Simulation summary

At the DFT (PBEsol) level, InPd (Pnma, no. 62) shows a density of 10.33 g/cm³, a mean distance to the nearest neighbour of 2.739 Å, a lattice constant a of 5.788 Å, a lattice constant b of 4.482 Å, a lattice constant c of 5.481 Å and a mean distance from the In site to its 6 nearest neighbours of 2.776 Å.

According to r2SCAN meta-GGA, Pt$_{6}$B (C2/c, no. 15) has a density of 19.50 g/cm³, an energy above competing phases of 40 meV/atom, a cohesive energy of 5.85 eV/atom and a states at Fermi level of 0.96 per eV per atom.

According to r2SCAN meta-GGA, Ru$_{2}$CaO$_{5}$ (Pbam, no. 55) has a density of 5.81 g/cm³, an energy above competing phases of 81 meV/atom and a cohesive energy of 5.27 eV/atom.

According to r²SCAN+rVV10, a-Ag$_{17}$As$_{33}$S$_{50}$ (at.%) (remark: a learned potential made the glass) has a density of 4.258 g/cm³, a Young's modulus of 27.932 GPa, a mean coordination of 3.160, a mean bond length of 2.446 Å and a formation energy of -0.059 eV/atom.